Compound, Space group, Method, Remark, Result
Ru₂TaGe, I4/mmm, r²SCAN, the magnetic order is undecided, largest local moment 0.45 μ_B; magnetisation μ0M 0.18 T; abs((N_↑ − N_↓)/(N_↑ + N_↓)) at EF 84 %; FM stabilisation energy against the most favourable competing order 0.0 meV per magnetic atom
Sc3FeC4, Immm, r²SCAN, -, largest local moment 2.13 μ_B; magnetisation μ0M 0.00 T; abs((N_↑ − N_↓)/(N_↑ + N_↓)) at EF 0.00 %; FM stabilisation energy against the most favourable competing order -23 meV per magnetic atom
Mn₃Ti₂N₅, I4/mmm, r²SCAN, -, largest local moment 3.46 μ_B; magnetisation μ0M 0.00 T; abs((N_↑ − N_↓)/(N_↑ + N_↓)) at EF 0.00 %; FM stabilisation energy against the most favourable competing order -90 meV per magnetic atom
Yb₂HfTa₂C₅, P2/m, r²SCAN, the magnetic order is undecided, largest local moment 0.36 μ_B; magnetisation μ0M 0.00 T; abs((N_↑ − N_↓)/(N_↑ + N_↓)) at EF 0.00 %; FM stabilisation energy against the most favourable competing order -1 meV per magnetic atom
Fe₁₅Co, Pm3̄m, r²SCAN, -, largest local moment 2.81 μ_B; magnetisation μ0M 2.58 T; abs((N_↑ − N_↓)/(N_↑ + N_↓)) at EF 65 %; FM stabilisation energy against the most favourable competing order 163 meV per magnetic atom
Gd₂VO₅, Cm, r2SCAN+U, -, largest local moment 6.83 μ_B; magnetisation μ0M 0.12 T; FM stabilisation energy against the most favourable competing order -1 meV per magnetic atom
La₂Th₆PaS₁₀, C2/m, r²SCAN, -, largest local moment 0.96 μ_B; magnetisation μ0M 0.00 T; abs((N_↑ − N_↓)/(N_↑ + N_↓)) at EF 0.00 %; FM stabilisation energy against the most favourable competing order -19 meV per magnetic atom
DyFe₂Al, P3̄m1, r²SCAN, 4f moments left out, largest local moment 2.69 μ_B; magnetisation μ0M 0.75 T; abs((N_↑ − N_↓)/(N_↑ + N_↓)) at EF 18 %; FM stabilisation energy against the most favourable competing order 13 meV per magnetic atom
Bi2ZnFeTe5, P-1, r2SCAN+rVV10, -, largest local moment 3.09 μ_B; magnetisation μ0M 0.00 T
MnFe₂Co₃, P4/mmm, r²SCAN, -, largest local moment 3.34 μ_B; magnetisation μ0M 2.36 T; abs((N_↑ − N_↓)/(N_↑ + N_↓)) at EF 78 %; FM stabilisation energy against the most favourable competing order 183 meV per magnetic atom
Y₆C₃Se₂, C2/m, r²SCAN, the magnetic order is undecided, largest local moment 0.02 μ_B; magnetisation μ0M 0.05 T; abs((N_↑ − N_↓)/(N_↑ + N_↓)) at EF 18 %
BaHfTe₂, Pmmn, r²SCAN, the magnetic order is undecided, largest local moment 0.14 μ_B; magnetisation μ0M 0.02 T; abs((N_↑ − N_↓)/(N_↑ + N_↓)) at EF 42 %
Li₂FeF₄, Fdd2, r2SCAN+U, -, largest local moment 3.44 μ_B; magnetisation μ0M 0.00 T; FM stabilisation energy against the most favourable competing order -99 meV per magnetic atom
Ca₂YP, Pmmn, r²SCAN, the magnetic order is undecided, largest local moment 0.05 μ_B; magnetisation μ0M 0.03 T; abs((N_↑ − N_↓)/(N_↑ + N_↓)) at EF 19 %
Rb₃MnH₅, I4/mcm, r²SCAN, -, largest local moment 3.42 μ_B; magnetisation μ0M 0.00 T; FM stabilisation energy against the most favourable competing order -13 meV per magnetic atom
Cu₃InO₆, Cmmm, r2SCAN+U, -, largest local moment 0.94 μ_B; magnetisation μ0M 0.00 T; FM stabilisation energy against the most favourable competing order -26 meV per magnetic atom
Cu₂Al₆O₅(BO₃)₄, Cm, r2SCAN+U, -, largest local moment 0.72 μ_B; magnetisation μ0M 0.00 T; FM stabilisation energy against the most favourable competing order -3 meV per magnetic atom
GdCuSb₂, P4/nmm, r²SCAN, the magnetic order is undecided, largest local moment 7.07 μ_B; magnetisation μ0M 0.00 T; abs((N_↑ − N_↓)/(N_↑ + N_↓)) at EF 0.00 %; FM stabilisation energy against the most favourable competing order -4 meV per magnetic atom
Tb₆CrTe₂, P6̄2m, r²SCAN, 4f moments left out, largest local moment 3.52 μ_B; magnetisation μ0M 0.04 T; abs((N_↑ − N_↓)/(N_↑ + N_↓)) at EF 10 %; FM stabilisation energy against the most favourable competing order 8 meV per magnetic atom
Y₃ZnSi₂, Pnma, r²SCAN, -, largest local moment 0.12 μ_B; magnetisation μ0M 0.00 T; abs((N_↑ − N_↓)/(N_↑ + N_↓)) at EF 0.00 %; FM stabilisation energy against the most favourable competing order -4 meV per magnetic atom
Ti₃Nb₂Sb, P1̄, r²SCAN, the magnetic order is undecided, largest local moment 0.33 μ_B; magnetisation μ0M 0.09 T; abs((N_↑ − N_↓)/(N_↑ + N_↓)) at EF 7 %; FM stabilisation energy against the most favourable competing order 2 meV per magnetic atom
U₃Si₂C₂, I4/mmm, r²SCAN, -, largest local moment 2.16 μ_B; magnetisation μ0M 0.14 T; abs((N_↑ − N_↓)/(N_↑ + N_↓)) at EF 57 %; FM stabilisation energy against the most favourable competing order -49 meV per magnetic atom
FeIn₈Ga₇Sb₁₆, I4̄2m, r2SCAN+rVV10, -, largest local moment 3.45 μ_B; magnetisation μ0M 0.00 T; FM stabilisation energy against the most favourable competing order -43 meV per magnetic atom
Fe₄Ti₂O₉, Cc, r²SCAN, -, largest local moment 3.64 μ_B; magnetisation μ0M 0.00 T; FM stabilisation energy against the most favourable competing order -92 meV per magnetic atom
ErUC₂, R3̄m, r²SCAN, 4f moments left out, largest local moment 0.88 μ_B; magnetisation μ0M 0.00 T; abs((N_↑ − N_↓)/(N_↑ + N_↓)) at EF 0.00 %; FM stabilisation energy against the most favourable competing order -6 meV per magnetic atom
BaNi₄O₈, R3̄m, r2SCAN+U, -, largest local moment 1.67 μ_B; magnetisation μ0M 0.00 T; FM stabilisation energy against the most favourable competing order -2 meV per magnetic atom
Li₂CrTi₃N₆, Pm, r²SCAN, -, largest local moment 1.38 μ_B; magnetisation μ0M 0.00 T; FM stabilisation energy against the most favourable competing order -47 meV per magnetic atom
DyTiFe₅Co₆, Imm2, r²SCAN, 4f moments left out, largest local moment 2.87 μ_B; magnetisation μ0M 1.46 T; abs((N_↑ − N_↓)/(N_↑ + N_↓)) at EF 53 %; FM stabilisation energy against the most favourable competing order 89 meV per magnetic atom
ScMnInBi₃, P3m1, r2SCAN+rVV10, -, largest local moment 4.13 μ_B; abs((N_↑ − N_↓)/(N_↑ + N_↓)) at EF 8 %
WMn4SiB2, I4/mcm, r²SCAN, the magnetic order is undecided, largest local moment 2.70 μ_B; magnetisation μ0M 0.00 T; abs((N_↑ − N_↓)/(N_↑ + N_↓)) at EF 0.00 %; FM stabilisation energy against the most favourable competing order -2 meV per magnetic atom
LuBeCrO₄, Pnma, r²SCAN, -, largest local moment 2.42 μ_B; magnetisation μ0M 0.00 T; FM stabilisation energy against the most favourable competing order -2 meV per magnetic atom
Ni₇Al, Fm3̄m, r²SCAN, -, largest local moment 0.89 μ_B; magnetisation μ0M 0.54 T; abs((N_↑ − N_↓)/(N_↑ + N_↓)) at EF 64 %; FM stabilisation energy against the most favourable competing order 37 meV per magnetic atom